DFT results

r²SCAN run on La2RuZn3 (space group R-3m) finished: volume of the conventional unit cell (hexagonal axes) = 356.6 Å³, number of atoms in the cell = 18
PBE+D3(BJ) run on Te5Se (space group C2) finished: volume of the conventional unit cell = 368.6 Å³, number of atoms in the cell = 12, volume per atom = 30.71 Å³
r²SCAN run on Mo2P (dimolybdenum phosphide) (space group Amm2) finished: volume of the conventional unit cell = 89.04 Å³, number of formula units Z = 2, volume per atom = 14.84 Å³
LDA run on cubic potassium tantalate finished: volume of the conventional unit cell = 61.49 Å³, number of formula units Z = 1